Computed values

S₅SeSn₂V (P3m1, #156), in the ZrSn₂S₅Se lattice / DFT-LDA / net magnetization: 0.11 μ_B/atom
Cl₉Cs₃InV₂ (C2/m, #12) / r2SCAN+U+rVV10 / V NQCC (absolute value): 4.61 MHz / maximum vanadium nuclear quadrupole resonance (NQR) frequency: 0.984 MHz
Au₂CuF₁₂ (C2/c, #15) / r2SCAN+U / onset of opposite-spin states below the top of the valence band: 0.06 eV / fully spin-polarised energy range at the bottom of the conduction band: 0.39 eV
CuIrSn₄ (I4/mcm, #140) / r2SCAN meta-GGA / imaginary part of the interband dielectric function at 3 eV: 24 / imaginary part of the interband dielectric function at 5 eV: 12